DFT results

Compound  Symmetry  Theory  Result
Cu2NiO4  I41/a  r²SCAN+U  unit cell volume 269.4 Å³; number of atoms in the cell 28
triclinic Ag8Cd3Zn12Ga8SnS32  No. 1  HSEsol  conventional cell volume 1338 Å³; number of atoms in the cell 64
monoclinic Ag2TeI6  No. 9  r²SCAN  unit cell volume (36 atoms) 1425 Å³
NbW3  Immm  PET-OMAD-S (machine-learned potential)  volume of the conventional unit cell (8 atoms) 128.9 Å³
monoclinic ordered Sn0.4375Ge0.375Si0.1875  No. 6  HSE06  unit cell volume 435.3 Å³; number of atoms in the cell 16; volume per atom 27.21 Å³
rhombohedral LiMg3Mn2H12  No. 166  r²SCAN  unit cell volume (hexagonal axes) 829.4 Å³; number of atoms in the cell 108; volume per atom 7.680 Å³
MgAuSb  I-4c2  r²SCAN+rVV10  volume of the conventional unit cell (48 atoms) 1046 Å³
tetragonal NaBa2CuO4  No. 123  r²SCAN  unit cell volume 127.4 Å³; number of atoms in the cell 8